First-principles data

We ran r²SCAN on NaLiZrSe3 (space group P2_1/m, No. 11) and found that its energy above hull is 28 meV/atom, its cohesive energy is 4.17 eV/atom and its density is 4.16 g/cm³.